Computed values

[DFT (r2SCAN)] Sc9Be4Si8Te3 (P-62m): unit cell volume = 427.4 Å³, number of formula units Z = 1, volume per atom = 17.81 Å³
[r2SCAN+D4] Li3MoBr6 (R3m): unit cell volume (hexagonal axes, Z = 6) = 1538 Å³
[MACE-MPA-0+D3(BJ) (machine-learned potential)] HfO8Zr3 (Pmm2): cell volume = 137.1 Å³, number of atoms in the cell = 12
[rev-vdW-DF2] AuPO2 (Pm): unit cell volume (4 atoms) = 61.16 Å³
[DFT-PBEsol] CrPb4 (Im-3m) (remark: not the ground state): unit cell volume (Z = 2) = 283.7 Å³
[MACE-MPA-0 (machine-learned potential)] Cd4Gd3LaPd8 (Pm-3m): volume of the conventional unit cell (Z = 1) = 327.2 Å³, volume per atom = 20.45 Å³
[rev-vdW-DF2] PtS10Ti4 (C2/m): cell volume (Z = 2) = 565.1 Å³
[DFT-PBEsol] D022 niobium trialuminide: unit cell volume (Z = 2) = 125.2 Å³
[DFT-PBE] Al4As5Ga (Imm2): unit cell volume = 473.4 Å³, number of formula units Z = 2
[revPBE+D3(BJ)] AsAuNa2 (Cmcm): volume of the unit cell = 338.4 Å³, number of atoms in the cell = 16, volume per atom = 21.15 Å³
[DFT (r2SCAN)] Ge3S2Sn2Te3 (Cm): conventional cell volume = 546.8 Å³, number of formula units Z = 2, volume per atom = 27.34 Å³
[DFT (r2SCAN)] Ag3PtSn4Sr2 (P-4m2): cell volume V = 249.8 Å³, number of formula units Z = 1
[r2SCAN+rVV10] zirconyl oxalate (Pnma): conventional cell volume = 321.9 Å³, number of atoms in the cell = 32, volume per atom = 10.06 Å³
[DFT (r2SCAN)] CHf2 (R-3m): volume of the unit cell (hexagonal axes) = 146.4 Å³, number of formula units Z = 3
[DFT-PBEsol] AlLi2Ni (F-43m): cell volume = 200.8 Å³, number of formula units Z = 4, volume per atom = 12.55 Å³
[HSE06+D3] MgSb4Te7 (P-3m1): unit cell volume (12 atoms) = 354.1 Å³, volume per atom = 29.51 Å³